DFT results

At the DFT (r2SCAN) level, PtAg (P63/mmc) shows a unit cell volume (4 atoms) of 64.12 Å³ and a volume per atom of 16.03 Å³.

At the DFT (r2SCAN) level, CsLiH2 (Cmce) shows a unit cell volume of 623.0 Å³ and a number of formula units Z of 8.

At the DFT (r2SCAN) level, YOsPO (P4/nmm) shows a unit cell volume of 125.4 Å³ and a number of atoms in the cell of 8.

At the r2SCAN+rVV10 level, Na3Pb2NpSe6 (C2/m) shows a volume of the conventional unit cell of 635.5 Å³ and a number of atoms in the cell of 24.

According to DFT (PBEsol), Ru2NiSi2 (I4mm) has a volume of the unit cell (Z = 2) of 119.9 Å³.

According to SevenNet-l3i5 (machine-learned potential), Cu2InGaSe4 (I-42m) has a unit cell volume of 383.1 Å³ and a number of formula units Z of 2.

According to DFT (r2SCAN), LiHg2GaTe4 (I-42m) has a cell volume of 523.6 Å³ and a number of atoms in the cell of 16.

According to SevenNet-0+D3(BJ) (machine-learned potential), IrSnTe (P21/c) has a unit cell volume (12 atoms) of 265.0 Å³.

According to DFT-LDA, Ag (Fm-3m) has a unit cell volume (4 atoms) of 64.05 Å³ and a volume per atom of 16.01 Å³.

According to GFN1-xTB (tight binding), Ge5Si7 (Cm) has a unit cell volume (Z = 2) of 549.9 Å³.

At the DFT (r2SCAN) level, MgHg5S3Se3 (P3m1) shows a cell volume of 326.6 Å³ and a number of atoms in the cell of 12.

At the PET-OMat-S (machine-learned potential) level, CoNiSn2 (Pnnm) shows a unit cell volume of 138.7 Å³, a number of atoms in the cell of 8 and a volume per atom of 17.33 Å³.